Within r2SCAN, Zr$_{2}$TiNiPd$_{3}$As$_{4}$ (Pm, No. 6) is found to have a shear modulus of 57.0 GPa, a Young's modulus of 150 GPa, a Poisson ratio of 0.32, a density of 7.92 g/cm³, a hydrostatic bulk modulus of 135 GPa and a universal anisotropy index of 0.19.
La$_{2}$ZrBe$_{4}$ (R$\bar{3}$m, No. 166) was studied in r²SCAN+rVV10, where its shear modulus equals 43 GPa and its Young's modulus equals 103 GPa.
ordered LaMg$_{0.5}$Zn$_{1.5}$ (P$\bar{3}$m1, No. 164) was studied in r2SCAN, where its shear modulus equals 23.8 GPa, its Young's modulus equals 61.6 GPa, its Poisson ratio equals 0.30, its density equals 5.80 g/cm³, its hydrostatic bulk modulus equals 49.9 GPa and its universal anisotropy index equals 0.24.
Within r2SCAN, CaMgZn$_{11}$ (C2/m, No. 12) is found to have a shear modulus of 40.2 GPa, a Young's modulus of 102 GPa, a Poisson ratio of 0.27, a density of 6.28 g/cm³, a hydrostatic bulk modulus of 72.5 GPa and a universal anisotropy index of 0.76.